First-principles data

1. Co2RhAl3 [P4/mmm, No. 123]: DFT-r2SCAN ΔEf -0.74 eV atom⁻¹
2. RhPt4Cu7 [P-3m1, No. 164]: DFT-r2SCAN Fermi-level spin polarization -19 %
3. sodium hexahydroxostannate(IV) (Na2Sn(OH)6) [R-3, No. 148], free holes: r2SCAN with spin–orbit coupling (remark: The holes are so heavy that they may hop rather than move in bands, which the calculation assumes) (PF/τ)_max (300 K) 14 ×10¹⁰ W/(m K² s), (PF/τ)_max (600 K) 13 ×10¹⁰ W/(m K² s), (PF/τ)_max (900 K) 13 ×10¹⁰ W/(m K² s)
4. SrSc2(SeO3)4 [P-1], Sr on Sc's site, site 1e at 0.5 0.5 0: r2SCAN with HSE06 band edges (remark: further charges may be stable) number of unpaired electrons (q = 0) 1, number of unpaired electrons (q = -1) 0.00
5. Ca2Zn3Ga(010) surface [Cm, No. 8], top layer Ca2Zn3Ga, then Ca2Zn3Ga: DFT-r2SCAN WF 3.64 eV
6. Cs3GaO3 [C2/m, No. 12]: DFT-r2SCAN conduction-band density-of-states effective mass 0.45 m_e, NC (300 K) 7.5e+18 cm^-3, gap to the next-higher conduction band 0.87 eV, effective mass of a hole (m*h) 13 m_e, hole DOS mass mdh 10 m_e, valence-band effective DOS at 300 K 8.5e+20 cm^-3
7. ZrPtSSe3, 2D sheet: DFT-r2SCAN (remark: doubtful) E_vac − E_CBM 4.84 eV
8. GdPS(001) surface [Pnma, No. 62], top layer S, then S and Gd: DFT-r2SCAN directionally averaged tensile surface stress 2.8 N/m
9. ordered Ba0.5Ca0.5ZnSi [P-3m1, No. 164]: DFT-PBEsol lowest optical-branch frequency at the BZ center (negative for an imaginary mode) 85.16 cm⁻¹
10. Hf2NiPdCu2Al2 [P-4m2, No. 115]: DFT-r2SCAN bulk modulus K 160 GPa
11. lithium nitride (10-10) contacted by zirconium carbide (100): r2SCAN+rVV10 with HSE06 band edges (remark: this method failed a lab check: a barrier's change between two metals on one substrate) n-type barrier height 0.32 eV, p-type barrier height 1.68 eV
12. Y3IrGa3 [C2/m, No. 12], 193Ir Mössbauer spectrum: DFT-r2SCAN δ(Ir) relative to metallic Ir 0.64 mm/s
13. Ag2GeSSe2 [Cmc21, No. 36]: mBEEF computed minimum vertical band gap 0.729 eV
14. Sr3Ga2Ge3 [Cmcm, No. 63]: DFT-r2SCAN intraband plasma frequency 1.79 eV, rms electron group velocity at EF 3.95 ×10⁵ m/s, resistivity–mean free path product (ρλ) 64.2 ×10⁻¹⁶ Ω m², plasma frequency along the direction where it is lowest 1.29 eV, maximum Drude plasma frequency 2.11 eV, best-axis ρλ 45.9 ×10⁻¹⁶ Ω m²
15. MgSbF6 [R-3]: DFT-r2SCAN avg. on-site spring constant k of Mg 170 N/m, avg. on-site spring constant k of Sb 405 N/m, avg. on-site spring constant k of F 93 N/m
16. C10H10O6 [P-1, No. 2]: r2SCAN+rVV10 and r2SCAN hole Fröhlich parameter αh 3.16, average longitudinal optical (LO) phonon energy 77 meV
17. SrBi2O4(100) grown on tetragonal hafnium oxide (100): r2SCAN+rVV10 with HSE06 band edges valence-band offset (film minus the substrate) 0.516 eV, conduction-band offset (film minus the substrate) -2.26 eV
18. Cu3GaTe4 [Pmn21, No. 31]: r2SCAN+rVV10 Fermi-level density of states 0.55 per eV per atom
19. MgAl2Te2Se2 [P1, No. 1]: r2SCAN+rVV10 avg. on-site spring constant k of Mg 86 N/m, avg. on-site spring constant k of Al 155 N/m, avg. on-site spring constant k of Te 115 N/m, avg. on-site spring constant k of Se 123 N/m
20. Cs2LiGaBi2 [Ibam, No. 72]: r2SCAN+rVV10 effective mass of electrons along the crystallographic c axis 0.31 m_e, me* along a 0.64 m_e, b-axis electron effective mass 4.8 m_e
21. Na6Be8O11(10-1) surface [P-1, No. 2], top layer Na, then Na and O, from the bulk band edges: DFT-r2SCAN E_vac − E_CBM -1.04 eV
22. RhPt2B [Cm, No. 8]: DFT-r2SCAN Fermi-level DOS including spin-orbit effects 0.61 per eV per atom, cohesive energy Ec including the spin-orbit interaction 5.61 eV atom⁻¹
23. Zr2InGa2 [P4/mbm, No. 127]: DFT-r2SCAN average volume of zirconium atoms by Bader partitioning 16.4 Å³, average volume of indium atoms by Bader partitioning 23.1 Å³, average volume of gallium atoms by Bader partitioning 20.4 Å³
24. YBO3 [P-1]: DFT-r2SCAN average volume of yttrium atoms by Bader partitioning 12.1 Å³, average volume of boron atoms by Bader partitioning 1.5 Å³, average volume of oxygen atoms by Bader partitioning 14.0 Å³
25. CuAgAuGa [F-43m, No. 216]: DFT-r2SCAN interband contribution to ε2 at 0.5 eV 59, interband contribution to ε2 at 0.75 eV 32, interband contribution to ε2 at 1 eV 10, interband contribution to ε2 at 1.25 eV 4.9, interband contribution to ε2 at 1.5 eV 2.8, interband contribution to ε2 at 2 eV 1.3
26. cadmium tetraphosphide (CdP4) [P21/c, No. 14], selenium on the phosphorus site, reduced coordinates (0.26, 0.21, 0.75), position 4e: r2SCAN with HSE06 band edges (remark: further charges may be stable) transition level ε(-/+) measured from the VBM 0.70 eV, transition level ε(-/+) measured down from the CBM 0.32 eV
27. Sc3Ni2Hg [P4/mmm, No. 123]: DFT-PBEsol lowest optical-branch frequency at the BZ center (negative for an imaginary mode) 68.49 cm⁻¹
28. Nb3P6TeO24 [R3, No. 146]: DFT-r2SCAN first-order pressure coefficient of the electronic gap 8.5 meV/GPa, computed V(dE_g/dV) -0.41 eV, computed derivative of the smallest direct gap with respect to ln V -0.31 eV, bulk modulus −V(∂P/∂V) 48.1 GPa
29. PdRhTe3 [Cmc21, No. 36]: DFT-r2SCAN Pd 4d partial density of states at the Fermi level per eV per Pd atom 0.58, Rh 4d partial density of states at the Fermi level per eV per Rh atom 0.73, Te 5s partial density of states at the Fermi level per eV per Te atom 0.079, Te 5p partial density of states at the Fermi level per eV per Te atom 0.50
30. Ta4MoCr [P4/mmm, No. 123]: DFT-r2SCAN a 3.183 angstrom, length of lattice vector c 9.756 angstrom
31. YScCuS2Te2O14 [P1, No. 1]: DFT-PBEsol maximum atom-resolved spin moment 0.594 μ_B
32. Cs2Pa2NpSe6 [C2/m, No. 12]: r2SCAN+rVV10 computed energy gap including spin-orbit interaction 0.00 eV